Computed values

When Sr2Ag5Ga2 (P4/mmm) is calculated with r²SCAN, the energy above hull is 120 meV/atom, the cohesive energy is 2.83 eV/atom, the states at Fermi level is 0.41 per eV per atom, the unenhanced Sommerfeld coefficient is 8.73 mJ/(mol K²) and the density is 7.08 g/cm³.

We ran r²SCAN+rVV10 on Cu2HgGeTeSe3 (Cm) and found that its energy above hull is 25 meV/atom, its cohesive energy is 3.20 eV/atom, its states at Fermi level is 0.011 per eV per atom, its unenhanced Sommerfeld coefficient is 0.24 mJ/(mol K²), its density is 6.58 g/cm³ and its formation energy with spin-orbit coupling is -0.237 eV/atom.

When monoclinic MnAuSe<sub>4</sub> (P2/m) is calculated with r²SCAN, the energy above hull is 31 meV/atom, the cohesive energy is 3.14 eV/atom, the states at Fermi level is 0.23 per eV per atom, the unenhanced Sommerfeld coefficient is 3.30 mJ/(mol K²), the density is 6.75 g/cm³ and the formation energy with spin-orbit coupling is -0.354 eV/atom.

When monoclinic Cu<sub>6</sub>AuSi<sub>2</sub> (C2/m) is calculated with r²SCAN, the energy above hull is 72 meV/atom, the cohesive energy is 4.01 eV/atom, the states at Fermi level is 0.25 per eV per atom, the unenhanced Sommerfeld coefficient is 5.22 mJ/(mol K²), the density is 9.01 g/cm³ and the formation energy with spin-orbit coupling is -0.001 eV/atom.

When amorphous InMgZnGaO<sub>x</sub> (In:Mg:Zn:Ga = 34:30:25:11) is calculated with r²SCAN+rVV10 (remark: a learned potential made the glass), the vibrational entropy at 300 K is 2.50 k_B per atom and the zero-point energy is 63.5 meV/atom.

When B2 VRu (Pm-3m) is calculated with PBEsol+DMFT, the electronic heat capacity coefficient γ is 9.986 mJ/(mol K²).

We ran PET-OMAD-S (machine-learned potential) on tetragonal ZnInGaTe<sub>4</sub> (I-4) and found that its mean linear thermal expansion coefficient at 300 K is 10.27 10⁻⁶/K, its mean Grüneisen parameter at 300 K is 0.798, its heat capacity at constant pressure at 300 K is 170.31 J/(mol K) and its entropy at 298.15 K is 306.32 J/(mol K).

We ran r²SCAN on tetragonal Y<sub>5</sub>NiAg<sub>4</sub> (P4/mmm) and found that its energy above hull is 21 meV/atom, its cohesive energy is 3.99 eV/atom, its states at Fermi level is 0.63 per eV per atom, its unenhanced Sommerfeld coefficient is 14.8 mJ/(mol K²) and its density is 6.79 g/cm³.

We ran r²SCAN on hexagonal ScCo<sub>3</sub>Ru<sub>3</sub>P<sub>4</sub> (P-6m2) and found that its energy above hull is 18 meV/atom, its cohesive energy is 5.36 eV/atom, its states at Fermi level is 0.47 per eV per atom, its unenhanced Sommerfeld coefficient is 12.2 mJ/(mol K²) and its density is 7.82 g/cm³.

When HfPdSb (Pnma) is calculated with r²SCAN, the energy above hull is 117 meV/atom, the cohesive energy is 4.96 eV/atom, the states at Fermi level is 0.33 per eV per atom, the unenhanced Sommerfeld coefficient is 2.31 mJ/(mol K²), the density is 11.64 g/cm³ and the formation energy with spin-orbit coupling is -0.617 eV/atom.

We ran PBEsol+DMFT on trigonal vanadium ditelluride (VTe2) (P-3m1) and found that its electronic heat capacity coefficient γ is 21.330 mJ/(mol K²).

We ran PBEsol+DMFT on Ti₂SSeTe₂ (P3m1, no. 156) and found that its electronic heat capacity coefficient γ is 7.500 mJ/(mol K²).

When tetragonal LaCePd<sub>6</sub> (P4/mmm) is calculated with r²SCAN, the energy above hull is 0.0 meV/atom, the cohesive energy is 4.90 eV/atom, the states at Fermi level is 0.52 per eV per atom, the unenhanced Sommerfeld coefficient is 9.68 mJ/(mol K²) and the density is 10.51 g/cm³.

We ran r²SCAN on famatinite Cu<sub>3</sub>SbS<sub>4</sub> and found that its vibrational entropy (50 K) is 33.6 J/(mol K), its vibrational entropy (100 K) is 93.6 J/(mol K), its vibrational entropy (200 K) is 193.6 J/(mol K), its vibrational entropy (298 K) is 264.8 J/(mol K), its vibrational entropy (600 K) is 397.6 J/(mol K) and its vibrational entropy (1000 K) is 498.4 J/(mol K). When it is measured, the standard entropy is 298 J/(mol K) (298 K, EMF).

When antifluorite sodium oxide (Na2O) is calculated with r²SCAN+U, quasi-harmonic to first order, at constant pressure, with the electrons' part, if any, the heat capacity at constant pressure at 300 K by r2SCAN+U is 68.7 J/(mol K). In experiments on Na2O (Fm-3m), the heat capacity is 68.2 J/(mol K) (C1 type, 298 K).

We ran PET-MAD, harmonic, at constant volume, on a structure that the potential relaxed and DFT didn't on orthorhombic HgBeSe<sub>2</sub> (Pna2<sub>1</sub>) and found that its harmonic heat capacity at 298 K by a learned potential is 88.8 J/(mol K).

When tetragonal NiPd<sub>3</sub>Se<sub>4</sub> (P4<sub>2</sub>/m) is calculated with r²SCAN, the energy above hull is 5 meV/atom, the cohesive energy is 3.76 eV/atom, the states at Fermi level is 0.04 per eV per atom, the unenhanced Sommerfeld coefficient is 0.80 mJ/(mol K²) and the density is 7.43 g/cm³.

When the (110) surface of Ta2Mo (I4/mmm) (6.8 Å film) is calculated with PBEsol+DMFT, the electronic heat capacity coefficient γ is 6.855 mJ/(mol K²).

When monoclinic Au<sub>3</sub>InGaSn (P2<sub>1</sub>/m) is calculated with r²SCAN, the energy above hull is 33 meV/atom, the cohesive energy is 3.31 eV/atom, the states at Fermi level is 0.30 per eV per atom, the unenhanced Sommerfeld coefficient is 4.26 mJ/(mol K²), the density is 12.12 g/cm³ and the formation energy with spin-orbit coupling is -0.190 eV/atom.

When tetragonal C<sub>8</sub>H<sub>4</sub>CuN<sub>4</sub>NiS<sub>4</sub> (P4<sub>2</sub>/mmc) is calculated with r²SCAN+rVV10, the isochoric heat capacity (50 K) is 57 J/(mol K), the isochoric heat capacity (100 K) is 117 J/(mol K), the isochoric heat capacity (200 K) is 207 J/(mol K), the isochoric heat capacity (298 K) is 275 J/(mol K), the isochoric heat capacity (600 K) is 403 J/(mol K) and the isochoric heat capacity (1000 K) is 471 J/(mol K).

When a (010)-oriented surface of orthorhombic PdIrTe<sub>3</sub> (Cmc2<sub>1</sub>) (10.4 Å film) is calculated with PBEsol+DMFT, the electronic heat capacity coefficient γ is 11.350 mJ/(mol K²).

We ran PBEsol+DMFT on orthorhombic PtPdNi<sub>2</sub> (Cmmm) and found that its electronic heat capacity coefficient γ is 36.704 mJ/(mol K²).

We ran r²SCAN on rhombohedral ZrCuAl<sub>2</sub> (R-3m) and found that its energy above hull is 0.0 meV/atom, its cohesive energy is 4.71 eV/atom, its states at Fermi level is 0.25 per eV per atom, its unenhanced Sommerfeld coefficient is 2.36 mJ/(mol K²) and its density is 5.41 g/cm³.

When the (100) surface of SrNi2Ga2 (P4/nmm) (4.2 Å film) is calculated with PBEsol+DMFT, the electronic heat capacity coefficient γ is 8.785 mJ/(mol K²).

When cubic Ru<sub>4</sub>HfSi<sub>3</sub> (Im-3m) is calculated with r²SCAN, the mean linear thermal expansion coefficient at 300 K is 9.706 10⁻⁶/K, the mean Grüneisen parameter at 300 K is 2.757, the heat capacity at constant pressure at 300 K is 184.88 J/(mol K) and the entropy at 298.15 K is 216.32 J/(mol K).

When monoclinic Pd<sub>3</sub>LiAg<sub>2</sub>O<sub>6</sub> (P2/m) is calculated with PBEsol+DMFT, the electronic heat capacity coefficient γ is 9.72 mJ/(mol K²).

We ran r²SCAN on rhombohedral BaPb<sub>3</sub> (R-3m) and found that its energy above hull is 7 meV/atom, its cohesive energy is 3.12 eV/atom, its states at Fermi level is 0.49 per eV per atom, its unenhanced Sommerfeld coefficient is 4.64 mJ/(mol K²), its density is 9.20 g/cm³ and its formation energy with spin-orbit coupling is -0.539 eV/atom. In the lab, BaPb3 (R-3m) shows a density of 9.62 g/cm³ (Mg3In type, single crystal, X-ray density, single-crystal X-ray diffraction) and a formation enthalpy of -176 kJ/mol, or -0.456 eV/atom.

We ran r²SCAN on trigonal Ba<sub>3</sub>Tm<sub>2</sub>OsO<sub>9</sub> (P-3m1) and found that its energy above hull is 0.0 meV/atom, its states at Fermi level is 0.38 per eV per atom, its unenhanced Sommerfeld coefficient is 13.3 mJ/(mol K²), its density is 8.03 g/cm³, its net moment without 4f moments is 2 μB per formula unit and its formation energy with spin-orbit coupling is -2.966 eV/atom.

When tetragonal Y<sub>3</sub>Pt<sub>5</sub>Cu<sub>2</sub> (P4/mbm) is calculated with r²SCAN, the energy above hull is 24 meV/atom, the cohesive energy is 5.83 eV/atom, the states at Fermi level is 0.38 per eV per atom, the unenhanced Sommerfeld coefficient is 9.1 mJ/(mol K²), the density is 12.7 g/cm³ and the formation energy with spin-orbit coupling is -0.952 eV/atom.

We ran r²SCAN+rVV10 on trigonal La<sub>2</sub>TeS<sub>2</sub> (P-3m1) and found that its isochoric heat capacity (50 K) is 46.5 J/(mol K), its isochoric heat capacity (100 K) is 84.5 J/(mol K), its isochoric heat capacity (200 K) is 111.0 J/(mol K), its isochoric heat capacity (298 K) is 118.0 J/(mol K), its isochoric heat capacity (600 K) is 123.0 J/(mol K) and its isochoric heat capacity (1000 K) is 124.0 J/(mol K).

When hexagonal Hf<sub>2</sub>TaB<sub>6</sub> (P6/mmm) is calculated with r²SCAN, the energy above hull is 15 meV/atom, the cohesive energy is 7.37 eV/atom, the states at Fermi level is 0.19 per eV per atom, the unenhanced Sommerfeld coefficient is 3.96 mJ/(mol K²), the density is 11.6 g/cm³ and the formation energy with spin-orbit coupling is -0.945 eV/atom.

When rhombohedral Ce<sub>6</sub>NbO<sub>12</sub> (R-3) is calculated with r²SCAN+U, the states at Fermi level is 0.94 per eV per atom, the unenhanced Sommerfeld coefficient is 42.0 mJ/(mol K²) and the density is 6.45 g/cm³.